Computed values

compound  space group  functional  remark  result
Ti3CrMo2N6  P-6, No. 174  SevenNet-0 (machine-learned potential)  -  unit cell volume 127.4 Å³; number of formula units Z 1
Ta2V3W  R-3m, No. 166  DFT (LDA)  -  unit cell volume (hexagonal axes) 267.0 Å³; number of atoms in the cell 18
ErTm5N6  C2/m  DFT-r2SCAN  -  unit cell volume 329.5 Å³; number of formula units Z 2
Bi2O3  R-3c, No. 167  PBEsol+D3  -  unit cell volume (hexagonal axes, 30 atoms) 474.3 Å³
NbSe3  P2_1/m, No. 11  HSE06+D3  -  unit cell volume (24 atoms) 482.4 Å³
calcite CaCO3  R-3c, No. 167  DFT-PBE  -  unit cell volume (hexagonal axes, 30 atoms) 379.6 Å³; volume per atom 12.65 Å³
RbAlF4  P4/mbm, No. 127  DFT-r2SCAN  -  unit cell volume (Z = 2) 164.3 Å³
Mo3Pt2Cu3  R32  DFT-r2SCAN  -  unit cell volume (hexagonal axes, 24 atoms) 347.0 Å³
SrC2  C2/m, No. 12  DFT-HSE06  -  unit cell volume 232.1 Å³; number of atoms in the cell 12
TiN  -  PBE+SOC  -  unit cell volume 76.87 Å³; number of atoms in the cell 8; volume per atom 9.608 Å³
Y2Ge3N4  P-42_1m, No. 113  DFT-r2SCAN  -  unit cell volume 273.6 Å³; number of formula units Z 2
N  P63/mmc  rev-vdW-DF2  doubtful: two programs disagree under rev-vdW-DF2  unit cell volume (4 atoms) 87.89 Å³
Mg2La3Pt2AuIn  Amm2, No. 38  DFT-r2SCAN  -  unit cell volume (18 atoms) 434.3 Å³
Yb5Te4S  R-3m, No. 166  r2SCAN+rVV10  -  unit cell volume (hexagonal axes) 845.7 Å³; number of formula units Z 3
La2WN4  Fddd, No. 70  DFT-r2SCAN  -  unit cell volume 955.4 Å³; number of formula units Z 8
Pd6Si  Cmcm  DFT-r2SCAN  -  unit cell volume 413.3 Å³; number of atoms in the cell 28
Cu2ScInW4O16  C2, No. 5  PET-OMAD-S (machine-learned potential)  -  unit cell volume 546.5 Å³; number of atoms in the cell 48
MnZnGe  I4/mmm  HSE12s  doubtful  unit cell volume (12 atoms) 211.2 Å³; volume per atom 17.60 Å³
SnS2  I-42d, No. 122  SevenNet-0 (machine-learned potential)  -  unit cell volume 367.9 Å³; number of atoms in the cell 12
In2GeO2  P-42_1m, No. 113  DFT-r2SCAN  -  unit cell volume 1350 Å³; number of formula units Z 14
V11RuSi4  I-42m, No. 121  DFT-r2SCAN  -  unit cell volume (32 atoms) 407.0 Å³
wurtzite ZnO  P63mc  PBE+D3  -  unit cell volume (Z = 2) 49.08 Å³; volume per atom 12.27 Å³
CoGe3  I41/acd  DFT-r2SCAN  -  unit cell volume 991.4 Å³; number of atoms in the cell 64
Cd4Se3S  P-43m, No. 215  PBE+D3  -  unit cell volume 223.5 Å³; number of formula units Z 1
TiRh2  Cmmm, No. 65  DFT-PBEsol  -  unit cell volume 167.9 Å³; number of formula units Z 4
cubic perovskite BiAlO3  -  DFT-PBEsol  -  unit cell volume (5 atoms) 52.90 Å³; volume per atom 10.58 Å³
Mn2SbBi  P-6m2  PET-OMat-S (machine-learned potential)  -  unit cell volume (Z = 1) 87.98 Å³; volume per atom 22.00 Å³
ZnSnBi2  R3m, No. 160  r2SCAN+rVV10  -  unit cell volume (hexagonal axes) 408.5 Å³; number of formula units Z 3
In3GaO6  R3, No. 146  SevenNet-0 (machine-learned potential)  -  unit cell volume (hexagonal axes) 372.4 Å³; number of formula units Z 3
Fe5Ge2  C2/m, No. 12  DFT-r2SCAN  -  unit cell volume 174.9 Å³; number of formula units Z 2
YTiN2  C2/m  PET-OMAD-S (machine-learned potential)  -  unit cell volume 91.57 Å³; number of atoms in the cell 8
Li4H16AsP3C4O12  P1  r2SCAN+D3(BJ)  -  unit cell volume 393.3 Å³; number of formula units Z 1